First-principles data

[EAM (force field)] Pd3Ti2Mg [P4/mmm, tetragonal] (remark: doubtful: it relaxed to a cell whose proportions differ from the given one's by over 8%): lowest optical phonon at the zone centre (negative if imaginary) = 60.71 cm⁻¹
[HSE06] amorphous ZnSnO3, Mg on Zn's site, mean over sites (remark: this method failed its lab check; a learned potential made the glass; the carrier often lies away from the defect): transition level above valence band (+1/0) = 0.51 eV, transition level below conduction band (+1/0) = 1.99 eV
[r2SCAN with HSE06 band edges] PZT 50/50 [P4mm, tetragonal], Pb vacancy (V_Pb), in the growth that favours it most (remark: further charges may be stable): formation energy with Fermi level in mid gap = 0.43 eV
[r2SCAN+rVV10 shifted to the HSE06 gap] UFr2Se4 [I4/mmm, tetragonal]: refractive index at 589 nm (across c) = 1.89, refractive index at 589 nm (along c) = 2.51
[r2SCAN] Pd6Ag5Ga [Immm]: reflectance (450 nm) = 54 %, reflectance (550 nm) = 60 %, reflectance (633 nm) = 62 %, reflectance (650 nm) = 62 %
[r2SCAN] OsPuRbO6 [Imma, orthorhombic]: net moment = 0.4 μB/atom
[r2SCAN with HSE06's shift] glassy Ge–Te–Se (20 at.% Ge, 53 at.% Te and 27 at.% Se) (remark: a learned potential made the glass; this method failed a lab check: Tauc gap, between like materials): computed Tauc gap = 0.957 eV
[r2SCAN] Y3Ge4 [Cmcm, orthorhombic]: resistivity times mean free path along worst axis = 38.7 ×10⁻¹⁶ Ω m²